## hexagonal GaNZr2 (space group P6_3/mmc), Nb substituting for Zr (NbZr), 1 out of 16
DFT (PBEsol) results
average DOS within approximately ±0.4 eV of the Fermi level: 0.372 states/eV per atom

## orthorhombic Au10PdW2Zn3 (space group Amm2), biaxially strained by -1.5% in the (001) plane, cell otherwise fixed
DFT (PBEsol) results
average DOS within approximately ±0.4 eV of the Fermi level: 0.480 states/eV per atom
strain-induced change in total energy: 9.160 meV/atom
mean in-plane stress (negative in compression): -6.207 GPa

## cubic AuCuGaSc (space group F-43m), Pd substituting for Cu (PdCu), 1 out of 8
vdW-DF2 results
average DOS within approximately ±0.4 eV of the Fermi level: 0.460 states/eV per atom

## cubic ScZn2 (space group Fd-3m)
DFT (PBEsol) results
average DOS within approximately ±0.4 eV of the Fermi level: 0.880 states/eV per atom
Hill shear modulus: 51.76 GPa
Young's modulus E in the Hill approximation: 130.9 GPa
intraband plasma frequency ωp (isotropic average): 4.200 eV
directionally averaged resistivity–mean free path product: 10.89 10⁻¹⁶ Ω m²
E − E(P6/mmm): 17.07 meV/atom

## rhombohedral PbPt3Sn2 (space group R32)
HSE06 hybrid DFT results
average DOS within approximately ±0.4 eV of the Fermi level: 0.330 states/eV per atom
highest zone-center phonon frequency of the computed cell: 186.8 cm-1
ΔE_mix vs. P63/mmc PtSn and P63/mmc PtPb: 4.779 meV/atom

## tetragonal AlIrRhZn (space group P4_2/mmc)
rev-vdW-DF2 results
remark: doubtful
average DOS within approximately ±0.4 eV of the Fermi level: 0.341 states/eV per atom

## orthorhombic Ni7Pd5 (space group Cmmm), lattice fixed to that of Co5Ni7
HSE06 hybrid DFT results
remark: doubtful: the cell isn't fully relaxed
average DOS within approximately ±0.4 eV of the Fermi level: 0.333 states/eV per atom
spin polarization ratio near the Fermi energy: -30.37 %
max. atomic spin moment ms: 1.264 μB

## triclinic CaCu11Si (space group P-1), neutral Cu monovacancy (VCu) (next to 8 Cu and 2 Si), 26 atoms per supercell
optPBE-vdW results
average DOS within approximately ±0.4 eV of the Fermi level: 0.331 states/eV per atom

## tetragonal HfMgRh4Zn2 (space group P4/mmm)
DFT-LDA results
average DOS within approximately ±0.4 eV of the Fermi level: 0.410 states/eV per atom

## hexagonal B4FeNb (space group P6/mmm), Ni substituting for Fe (NiFe), 1 out of 4
DFT (PBEsol) results
average DOS within approximately ±0.4 eV of the Fermi level: 0.332 states/eV per atom

## hexagonal Hf4N2SZn (space group P-6m2), Se substituting for N (SeN), 1 out of 8
vdW-DF3-opt1 results
average DOS within approximately ±0.4 eV of the Fermi level: 0.365 states/eV per atom

## monoclinic Cd6S3Se4Sn (space group Cm)
r2SCAN meta-GGA results
average DOS within approximately ±0.4 eV of the Fermi level: 0.052 states/eV per atom